Calculated properties

| Formula | Space group | System | Method | Result |
|---|---|---|---|---|
| SrLaGa4 | P6/mmm | (0001) surface, 2 Ga termination above La and, on the other side, Sr termination above 2 Ga | r2SCAN | mean E_surf 1.07 J/m2; mean tensile surface stress averaged over in-plane directions -0.5 N/m |
| Fr2SnAt2Cl2 | I4/mmm | - | r2SCAN shifted to the HSE06 gap + spin-orbit coupling | computed optical absorption onset relative to E_g 0.00 eV; direct absorption edge (α = 10 μm⁻¹) 2.87 eV; α_direct at λ = 589 nm 4.8 per μm; ideal solar conversion efficiency of a 0.5 micron thick PV cell without phonon-assisted absorption 27.8 % |